DFT results

| compound | space group | system | functional | remark | result |
|---|---|---|---|---|---|
| SnWO4 | No. 198 | - | DFT (r2SCAN) | - | stiffness coefficient c11 42.6 GPa; stiffness coefficient c12 7.7 GPa; stiffness coefficient c44 17.1 GPa |
| PrCd3P3 | No. 194 | - | DFT (r2SCAN) | - | vibrational Helmholtz energy A_vib at 50 K 29 meV per atom; vibrational Helmholtz energy A_vib at 100 K 23 meV per atom; vibrational Helmholtz energy A_vib at 200 K 0.0 meV per atom; vibrational Helmholtz energy A_vib at 298 K -34 meV per atom; vibrational Helmholtz energy A_vib at 600 K -181 meV per atom; vibrational Helmholtz energy A_vib at 1000 K -435 meV per atom |
| Mg8RuCu2 | No. 71 | - | DFT (r2SCAN) | - | ε2 at 0.5 eV excluding the intraband (Drude) term 67; ε2 at 0.75 eV excluding the intraband (Drude) term 54; ε2 at 1 eV excluding the intraband (Drude) term 46; ε2 at 1.25 eV excluding the intraband (Drude) term 34; ε2 at 1.5 eV excluding the intraband (Drude) term 26; ε2 at 2 eV excluding the intraband (Drude) term 23 |
| Ga3Al2N2P3 | I-4m2 | - | HSEsol | - | calculated E_gap 0.7 eV |
| orthorhombic Sb2Se3(100) deposited on cubic ScAuSn(110) | - | - | r²SCAN+rVV10 with HSE06 band edges | - | VBO (Sb2Se3 − ScAuSn) -1.09 eV; CBO (Sb2Se3 − ScAuSn) 0.09 eV |
| Cs2O2 | Immm | Cs vacancy, in the growth that favours it most | r²SCAN+rVV10 with HSE06 band edges | further charges may be stable | E_f(q = 0, EF = E_VBM) 0.75 eV; E_f(q = -1, EF = E_VBM) 2.03 eV |
| CoAsO4 | No. 109 | for T = 300 K | r²SCAN+U | - | ω at 50% κph accumulation (100 nm grains) 161 cm⁻¹; ω at 90% κph accumulation (100 nm grains) 342 cm⁻¹ |
| InRu2O6 | No. 136 | - | DFT (r2SCAN) | - | mean atomic volume 11 Å^3/atom |
| Sc2Co12P7 | No. 174 | - | DFT (r2SCAN) | - | density of electronic states at εF 0.35 per eV per atom |
| KLaSn2O6 | No. 12 | - | r²SCAN+D3(BJ) | - | average electronic part of the relative permittivity 3.182; polarization-averaged long-wavelength refractive index 1.784 |
| ordered Mg0.75Hg0.25O | No. 47 | - | DFT (r2SCAN) | - | calculated E_gap 0.5 eV |
| cubic Lu2O3(100) covered by monoclinic BiVO4(010) | - | - | r²SCAN+rVV10 | - | ideal work of separation 1.49 J m⁻²; shortest distance across the interface 2.07 Å; interface dipole Δ -0.00835 eV |
| monoclinic InNbO4 | - | - | vdW-DF-cx | - | C33 274 GPa; C44 66.1 GPa; C66 59.5 GPa |
| a-Zr0.58N0.34Pd0.08 | - | - | DFT (r2SCAN) | a learned potential made the glass; some cells are partly ordered; this method failed its lab check | κ_tot(300 K) 3.31 W/mK; κe at 300 K 2.77 W/mK; lattice thermal conductivity at 300 K 0.55 W/mK |
| Ag2InBSe4 | No. 82 | neutral missing silver atom (V_{Ag}), 2c position, (x, y, z) = (0, 0.5, 0.25), silver-rich environment | DFT (r2SCAN) | - | ΔEf 0.5 eV |
| NbWCr4 | No. 216 | - | DFT (r2SCAN) | - | mean Nb Bader volume 13.8 Å^3; mean W Bader volume 18.4 Å^3; mean Cr Bader volume 11.9 Å^3 |
| Pb3Mn5V2O16 | No. 164 | - | r²SCAN+U | - | shortest V–O distance 1.66 Å; shortest Mn–O distance 1.91 Å; shortest Pb–O distance 2.50 Å |
| TaZn8 | I4/mmm | - | DFT (r2SCAN) | - | mean atomic volume 15 Å^3/atom |
| P63/mmc Mg(10-11) on P42/mnm MgH2(110) | - | - | r²SCAN+rVV10 | this method failed a lab check: work of separation | ideal work of separation 0.576 J m⁻² |
| NaAgTlPO4 | No. 82 | - | HLE17 | doubtful | orientationally averaged effective hole mass (harmonic average) 1.848 m₀ |
| Sr3Mg2Cu2As4 | No. 164 | missing magnesium atom (V_{Mg}) | r²SCAN with HSE06 band edges | further charges may be stable | ε(0/−1) − Ev 0.02 eV; Ec − ε(0/−1) 0.98 eV; ε(−1/−2) − Ev 0.06 eV; Ec − ε(−1/−2) 0.94 eV |
| Ho2CuGe4O12 | No. 2 | - | r²SCAN+U | - | Ge 4p electron count per atom (filled states) 1.0; VBM-referenced center of mass of the occupied Ge 4p partial DOS -4.24 eV; O 2p electron count per atom (filled states) 5.0; VBM-referenced center of mass of the occupied O 2p partial DOS -2.49 eV |
| Co2Pd9Pt | No. 123 | - | DFT (r2SCAN) | - | net magnetization 0.6 μ_B/atom |
| Bi3InSn2Se8 | No. 12 | hole carriers | HSE06 + SOC | - | S (600 K, doping 1e+18 cm⁻³) -97 μV/K; S (600 K, doping 1e+20 cm⁻³) 174 μV/K; S (600 K, doping 1e+21 cm⁻³) 88 μV/K |